* Mn6RuPt in No. 123: r²SCAN imaginary part of the interband dielectric function at 3 eV 15, imaginary part of the interband dielectric function at 5 eV 8.6
* Ti2ON2 in No. 1: r²SCAN+rVV10 atomic volume 10.4 Å^3/atom
* Ti2CdC MAX phase: r²SCAN atomic volume 14.9 Å^3/atom
* Tl2ReF6 in P-3m1: r²SCAN energy offset ΔE to the next same-spin valence band 0.00 eV
* La2PdCu5 in No. 63: r²SCAN atomic volume 18.4 Å^3/atom
* Ba3Ag2In3 in No. 63: r²SCAN number of electrons in occupied 5p states per In atom 2.8, centroid of the occupied In 5p PDOS (E_F = 0) -1.41 eV
* NaGdTe2 in R-3m: r²SCAN+rVV10 θ_CW -8.5 K
* NiCo3O6 in No. 10: Meep, on r²SCAN wire-grid extinction ratio (ER) at λ = 365 nm 19.7 dB, wire-grid polarizer transmittance at 365 nm 65 %
* GaAl3Sb4 in No. 215: r²SCAN with spin–orbit coupling (remark: The undoped crystal's own electrons and holes change the coefficient by 10 μV/K or more up to 10¹⁸ per cm³ at 900 K, and the second set's often at heavier doping and lower temperature too. Those values hang on the gap, and on giving electrons and holes the same relaxation time. r2SCAN usually makes a gap too narrow. HSE06 gives these bands a gap of 0.90 eV) undoped Seebeck coefficient at 300 K -435 uV/K, undoped Seebeck coefficient at 600 K -206 uV/K, undoped Seebeck coefficient at 900 K -126 uV/K
* CdSnGe2P4 in No. 82: PET-OMat-S (machine-learned potential) C11 80.30 GPa, C12 49.92 GPa, C13 41.56 GPa, C33 36.26 GPa, C44 6.62 GPa
* Ge3O3N2 in No. 36: r²SCAN crystallographic density D_x 5.81 g/cc, formation energy with respect to competing phases 170 meV atom⁻¹, E_coh 4.64 eV/atom
* C14H8AgN3O3 in No. 2: r²SCAN+rVV10 rigidity modulus 5.7 GPa, Young's modulus 15.2 GPa, Poisson's ratio ν 0.33, crystallographic density D_x 1.96 g/cc, bulk modulus 13.8 GPa, elastic anisotropy index Aᵁ 7.6